Simulation summary

1. CdAs2 (cadmium diarsenide) (space group I4122), holes in the valence band: r²SCAN+SOC (remark: The undoped crystal's own electrons and holes change the coefficient by 10 μV/K or more up to 10¹⁸ per cm³ at 600 K and up to 10¹⁹ at 900 K, and the second set's often at heavier doping and lower temperature too. Those values, of which some even have their sign reversed, hang on the gap, and on giving electrons and holes the same relaxation time. r2SCAN usually makes a gap too narrow. HSE06 gives these bands a gap of 0.93 eV) Seebeck coefficient at 600 K (doping 1e+18 per cm³) 610 μV/K, Seebeck coefficient at 600 K (doping 1e+19 per cm³) 432 μV/K, Seebeck coefficient at 600 K (doping 1e+20 per cm³) 245 μV/K, Seebeck coefficient at 600 K (doping 1e+21 per cm³) 83 μV/K
2. Sc2MnNiO6 (space group P21/c), (010) surface, 5.3 Å film: HISS (remark: not the ground state) largest spin moment on one atom 2.687 μB
3. Ag2S (space group Cmcm): r2SCAN net moment 0.00 μB per atom
4. Ba6Mg7F26 (space group Immm): r2SCAN static permittivity 10.8
5. C11H17N5S2 (space group P-1): r²SCAN+rVV10 electron density of states mass 8.3 m_e, effective density of conduction states at 300 K 6e+20 per cm³, distance to the next conduction band 0.01 eV, hole mass 6.9 m_e, hole density of states mass 7.8 m_e, effective density of valence states at 300 K 5.5e+20 per cm³
6. Al(110)/1L-Sb2Te3: r²SCAN+rVV10 unrelaxed work of separation 0.748 J/m², spacing 2.52 Å, work function of the contact 4.11 eV
7. ordered Zr0.5Ti1.5Ge (space group I4mm): r2SCAN elastic constant (C11) 173 GPa, elastic constant (C12) 117 GPa, elastic constant (C13) 78.4 GPa, elastic constant (C33) 283 GPa, elastic constant (C44) 76.5 GPa, elastic constant (C66) 128 GPa
8. Ti5MnSb2 (space group I4/mcm): r2SCAN largest atomic moment 2.62 μB, magnetisation 0.11 T, size of the spin polarisation at Fermi level 23 %, lead of parallel spins over the best other order 8 meV per magnetic atom